crystal, space group, system, functional, remark, result
zinc-blende AlP, F-43m, -0.5% biaxial strain in the (110) plane, GFN1-xTB (tight binding), -, "energy relative to the unstrained cell 0.449 meV/atom; mean in-plane stress, positive in tension -0.710 GPa"
TiTe3, P21/m, "+3% uniaxial strain along [100], other dimensions held", rev-vdW-DF2, doubtful, energy relative to the unstrained cell 7.199 meV/atom
chalcopyrite magnesium silicon nitride, "I-42d, #122", "(001)-plane biaxial strain: +2.4%, cell clamped out of plane", PET-OMAD-S (machine-learned potential), -, "energy relative to the unstrained cell 14.38 meV/atom; mean in-plane stress, positive in tension 8.578 GPa"
Rb3CuI2, Immm, +0.5% biaxial strain in the (001) plane, r2SCAN, -, "energy relative to the unstrained cell 0.138 meV/atom; mean in-plane stress, positive in tension 0.088 GPa"
RhIn2, Cmc21, +3% uniaxial strain along [001], MACE-MPA-0 (machine-learned potential), -, "energy relative to the unstrained cell 2.923 meV/atom; uniaxial stress, positive in tension 1.329 GPa"
ordered Ge0.25Si0.75, "Cc, #9", uniaxial [100] strain of -1.5%, PET-OMat-S (machine-learned potential), -, "energy relative to the unstrained cell 1.543 meV/atom; uniaxial stress, positive in tension -1.755 GPa"
MoCo5, "Cmmm, #65", "(100)-plane biaxial strain: +3%, cell clamped out of plane", r2SCAN, doubtful, energy relative to the unstrained cell 20.72 meV/atom
C9H5N, P-1, +0.75% biaxial strain in the (001) plane, PET-OMAD-S+D3(BJ) (machine-learned potential), -, "energy relative to the unstrained cell 0.040 meV/atom; mean in-plane stress, positive in tension 0.074 GPa"
ordered In0.5Ga0.5N, "R-3m, #166", "(10-10)-plane biaxial strain: +1.6%, cell clamped out of plane", LAK, -, "energy relative to the unstrained cell 7.503 meV/atom; mean in-plane stress, positive in tension 6.718 GPa"
Ta2SnSe4, "Imm2, #44", under biaxial strain of +3.6% in the (100) plane, SevenNet-0 (machine-learned potential), -, "energy relative to the unstrained cell 13.10 meV/atom; mean in-plane stress, positive in tension 2.174 GPa"
AgSnGaF6, P3, -1.5% biaxial strain in the (0001) plane, PBEsol, -, "energy relative to the unstrained cell 1.817 meV/atom; mean in-plane stress, positive in tension -1.417 GPa"
gray arsenic, -, "(0001)-plane biaxial strain: +2.4%, cell clamped out of plane", PET-OMat-S+D3(BJ) (machine-learned potential), -, "energy relative to the unstrained cell 12.02 meV/atom; mean in-plane stress, positive in tension 3.666 GPa"
In3Al2N2P3, "R3m, #160", under biaxial strain of -3% in the (0001) plane, PBEsol, -, "energy relative to the unstrained cell 20.25 meV/atom; mean in-plane stress, positive in tension -5.870 GPa"
α-cadmium diphosphide, -, uniaxial [010] strain of -0.5%, PET-OMat-S+D3(BJ) (machine-learned potential), -, "energy relative to the unstrained cell 0.091 meV/atom; uniaxial stress, positive in tension -0.260 GPa"
ordered Ag2GeS2Te0.5Se0.5, "Cm, #8", under biaxial strain of -1% in the (001) plane, PBEsol, -, "energy relative to the unstrained cell 1.334 meV/atom; mean in-plane stress, positive in tension -0.795 GPa"
Ru3Co2, "I4/mmm, #139", "+2.4% strain along [001], no Poisson relaxation", PET-OMat-S (machine-learned potential), -, "energy relative to the unstrained cell 6.890 meV/atom; uniaxial stress, positive in tension 6.974 GPa"
CuFeBr2I2, P1, +1% biaxial strain in the (010) plane, PET-OMat-S (machine-learned potential), -, "energy relative to the unstrained cell 0.336 meV/atom; mean in-plane stress, positive in tension 0.149 GPa"
RbTlCuAuI4, "C2, #5", uniaxial [100] strain of +1%, r2SCAN, -, "energy relative to the unstrained cell 0.240 meV/atom; uniaxial stress, positive in tension 0.192 GPa"
CuPt-ordered In0.5Ga0.5P, "R3m, #160", "(10-10)-plane biaxial strain: +3%, cell clamped out of plane", PET-OMat-S+D3(BJ) (machine-learned potential), -, "energy relative to the unstrained cell 20.98 meV/atom; mean in-plane stress, positive in tension 4.568 GPa"
chromium(II) oxide, "P42/mmc, #131", under biaxial strain of -1.6% in the (001) plane, MACE-MPA-0 (machine-learned potential), doubtful: it relaxed to a cell whose proportions differ from the given one's by over 8%, "energy relative to the unstrained cell 4.470 meV/atom; mean in-plane stress, positive in tension -3.501 GPa"
MoSiGe, "P3212, #153", under biaxial strain of +1.5% in the (11-20) plane, PET-MAD-S 1.6 (machine-learned potential), -, "energy relative to the unstrained cell 7.751 meV/atom; mean in-plane stress, positive in tension 5.761 GPa"
magnesium selenate, "I-4, #82", "(001)-plane biaxial strain: +1.5%, cell clamped out of plane", MS0, -, "energy relative to the unstrained cell 0.075 meV/atom; mean in-plane stress, positive in tension 0.419 GPa"
plattnerite (lead dioxide), -, under biaxial strain of +1% in the (001) plane, SCAN+rVV10, -, "energy relative to the unstrained cell 1.092 meV/atom; mean in-plane stress, positive in tension 1.688 GPa"
Sc2FeVO6, "R3, #146", under biaxial strain of -1.6% in the (0001) plane, PET-OMat-S (machine-learned potential), -, "energy relative to the unstrained cell 6.361 meV/atom; mean in-plane stress, positive in tension -5.567 GPa"